Formula, Symmetry, System, Theory, Result, experimental value
Nb₃Ni, "Pm3̄n, No. 223", -, GGA-PBEsol, softest optical mode frequency at q = 0 (negative if unstable) 118.5 cm^-1; isotropically averaged linear thermal expansion coefficient (TEC) at 300 K 6.744 ppm/°C; mean Gruneisen parameter ⟨γ⟩ (300 K) 1.571; constant-pressure heat capacity at 300 K 98.72 J/(mol K); absolute entropy at 298.15 K 136.68 J/(mol K), -
BaCa10Mg2, Fmmm, -, r2SCAN meta-GGA, ΔE_hull 65 meV/atom; cohesive energy (E_coh) 1.99 eV atom⁻¹; DOS at the Fermi level 1.15 per eV per atom; unrenormalised electronic heat capacity coefficient 35.4 mJ/(mol K²); D_calc 1.76 g/cm^3, -
CuNi₂TeO₆, "P1, No. 1", -, r2SCAN+U, C_v(50 K) 21 J/(mol K); C_v(100 K) 70 J/(mol K); C_v(200 K) 148 J/(mol K); C_v(298 K) 190 J/(mol K); C_v(600 K) 231 J/(mol K); C_v(1000 K) 243 J/(mol K), -
Rb₂InGe₄As₇, "Cm, No. 8", -, "r2SCAN, harmonic, at constant volume", harmonic heat capacity C_V at 298 K (r2SCAN) 332 J/(mol K), -
CoCu₂, "P3̄m1, No. 164", -3% isotropic strain within the (0001) plane, PBEsol+DMFT, Sommerfeld parameter γ 20.475 mJ/(mol K²), -
Cu₁₀Sn₃ co-doped with Zn (2 of 20 Cu sites) and In (2 of 6 Sn sites), -, -, r2SCAN meta-GGA, volume change relative to the constituent elements -8.16 %; heat of formation (ΔH_form) -0.0161 eV/atom; energy above the convex hull of competing phases 0.026 eV/atom, -
ThNF, "R3̄m, No. 166", -, r2SCAN meta-GGA, vibrational entropy at 50 K 5.4 J/(mol K); vibrational entropy at 100 K 20.1 J/(mol K); vibrational entropy at 200 K 49.2 J/(mol K); vibrational entropy at 298 K 72.6 J/(mol K); vibrational entropy at 600 K 119.7 J/(mol K); vibrational entropy at 1000 K 156.9 J/(mol K), -
tetragonal perovskite SrRuO₃, "I4/mcm, No. 140", -, PBEsol+DMFT, Sommerfeld parameter γ 39.160 mJ/(mol K²), SrRuO3 (Pnma): Sommerfeld coefficient 33 mJ/(mol K²)
MnAu14In, Amm2, -, r2SCAN meta-GGA, ΔE_hull 35 meV/atom; cohesive energy (E_coh) 3.41 eV atom⁻¹; DOS at the Fermi level 0.30 per eV per atom; unrenormalised electronic heat capacity coefficient 11.2 mJ/(mol K²); D_calc 17.16 g/cm^3; ΔH_f (incl. SOC) -0.064 eV atom⁻¹, -
La₄Co₃IrGe₄, "I4̄2m, No. 121", -, PBEsol+DMFT, Sommerfeld parameter γ 40.66 mJ/(mol K²), -
ZrRh₂Cu, "P4/mmm, No. 123", -, r2SCAN meta-GGA, ΔE_hull 0.0 meV/atom; cohesive energy (E_coh) 5.77 eV atom⁻¹; DOS at the Fermi level 0.72 per eV per atom; unrenormalised electronic heat capacity coefficient 6.76 mJ/(mol K²); D_calc 10.15 g/cm^3, -
MnSnTeO₆, "P3̄1c, No. 163", -, r2SCAN+U, vibrational entropy at 50 K 9.9 J/(mol K); vibrational entropy at 100 K 39.6 J/(mol K); vibrational entropy at 200 K 104.4 J/(mol K); vibrational entropy at 298 K 163.8 J/(mol K); vibrational entropy at 600 K 296.1 J/(mol K); vibrational entropy at 1000 K 404.1 J/(mol K), -